DFT results

r²SCAN gives FeZn2Al (I4/mmm) a fractional change in magnetic moment per fractional change in volume of 1.32 and a bulk modulus of 119 GPa.
r²SCAN predicts that CuNi₉Ta₂ (P4/mmm, No. 123) has a fractional change in magnetic moment per fractional change in volume of 1.91 and a bulk modulus of 228 GPa.
r²SCAN predicts that Ni12Sn3Si (P4/mmm) has a fractional change in magnetic moment per fractional change in volume of 2.28 and a bulk modulus of 196 GPa.
r²SCAN predicts that Ti₂Sc (Cmcm, No. 63) has a fractional change in magnetic moment per fractional change in volume of 3.34 and a bulk modulus of 81.6 GPa.
r²SCAN predicts that Rh₃RuV₂ (P2/m, No. 10) has a fractional change in magnetic moment per fractional change in volume of 4.87 and a bulk modulus of 260 GPa.
r²SCAN predicts that IrScBa₂O₆ (Fm3̄m, No. 225) has a fractional change in magnetic moment per fractional change in volume of 0.10 and a bulk modulus of 164 GPa.
r²SCAN gives Sc2Hf3Fe2 (C2/m) a fractional change in magnetic moment per fractional change in volume of 2.88 and a bulk modulus of 94.2 GPa.
r²SCAN predicts that Y3MgFe (C2/m) has a fractional change in magnetic moment per fractional change in volume of 0.71 and a bulk modulus of 41.3 GPa.